First-principles data

ZnIn2SiN4 in Pc by r²SCAN => magnetic moment per formula unit 0.00 μB
HgAg in Pnma by r²SCAN => magnetic moment per formula unit 0.00 μB
TaSrCN in P4/nmm by r²SCAN+rVV10 => magnetic moment per formula unit 0.00 μB
CuRh5Fe4 in P4/mmm by r²SCAN+rVV10 => magnetic moment per formula unit 18.42 μB
Nb3Br8 in R-3m by r²SCAN0 (remark: in its own antiferromagnetic order) => magnetic moment per formula unit 0.00 μB
SnYNa in P6_3/mmc by PBE => magnetic moment per formula unit 0.00 μB
Al4Co5Si in P4/mmm by r²SCAN (remark: the magnetic order is undecided) => magnetic moment per formula unit 1.70 μB
Zn3Co4Mg in P4/mmm by TM (remark: another spin order may be lower) => magnetic moment per formula unit 5.85 μB
RuTi2O6 in P2_1/c by r²SCAN+U => magnetic moment per formula unit 0.00 μB
MgHg2O3 in Cmc21 by r²SCANh => magnetic moment per formula unit 0.00 μB
CoFe2Mn in Pmm2 by r²SCAN (remark: another spin order may be lower) => magnetic moment per formula unit 10.73 μB
PtCa4O6 in R-3c by r²SCAN => magnetic moment per formula unit 0.00 μB
LuB3O6 in P2_1 by r²SCAN => magnetic moment per formula unit 0.00 μB
CuCo3Ru in R3m by PBEsol (remark: another spin order may be lower) => magnetic moment per formula unit 4.56 μB
Hf6BeSb2 in P-62m by PBEsol => magnetic moment per formula unit 0.00 μB
Cs2CdGe in P63/mmc by r²SCAN => magnetic moment per formula unit 0.00 μB
Hf2N2Te in C2/c by r²SCAN => magnetic moment per formula unit 0.00 μB
MnLiSbO4 in Imma by r²SCAN+U => magnetic moment per formula unit 0.00 μB
MgZrS2 in P63/mmc by r²SCAN => magnetic moment per formula unit 0.00 μB
TlCuNa2F6 in Fm-3m by r²SCAN => magnetic moment per formula unit 0.41 μB
CoSc2 in I4/mcm by vdW-DF-cx => magnetic moment per formula unit 0.00 μB
Bi2RuFeO6 in R3 by vdW-DF-C09 (remark: not the ground state) => magnetic moment per formula unit 3.88 μB
Al4FeMn3Y2C2 in Fmmm by PBEsol (remark: another spin order may be lower) => magnetic moment per formula unit 2.20 μB
Tl6Si2O7 in R-3 by r²SCAN => magnetic moment per formula unit 0.00 μB